Calculated properties

β-(AlxGa1−x)2O3 (x = 0.375)/β-(AlxGa1−x)2O3 (x = 0.625) interface, pseudomorphic on β-Al0.25Ga1.75O3(−201) by a dielectric-dependent hybrid with spin–orbit coupling (remark: this method failed a lab check: barrier for holes) => band offset VBM(β-Al0.75Ga1.25O3) − VBM(β-Al1.25Ga0.75O3) 0.159 eV
ZnSe1−xTex (x = 0.3125)/InxGa1−xP (x = 0.75) interface, pseudomorphic on Hg0.5Mg0.5S(110) by HSE06 with spin–orbit coupling => band offset VBM(ZnSe0.6875Te0.3125) − VBM(In0.75Ga0.25P) -0.0267 eV, theoretical energy gap of ZnSe0.6875Te0.3125 1.87 eV, theoretical energy gap of In0.75Ga0.25P 1.55 eV
Ge/AlAs0.5P0.4375Sb0.0625 interface, pseudomorphic on GaAs(110) by HSE06 with spin–orbit coupling => band offset VBM(Ge) − VBM(AlAs0.5P0.4375Sb0.0625) 1.247 eV, theoretical energy gap of Ge 0.711 eV, theoretical energy gap of AlAs0.5P0.4375Sb0.0625 1.824 eV
Ge1−xSnx (x = 0.0625)/In0.125Al0.3125Ga0.5625P0.875Sb0.125 interface, pseudomorphic on Ge(110) by HSE06 with spin–orbit coupling => band offset VBM(Ge0.9375Sn0.0625) − VBM(In0.125Al0.3125Ga0.5625P0.875Sb0.125) 0.992 eV, theoretical energy gap of Ge0.9375Sn0.0625 0.482 eV, theoretical energy gap of In0.125Al0.3125Ga0.5625P0.875Sb0.125 1.765 eV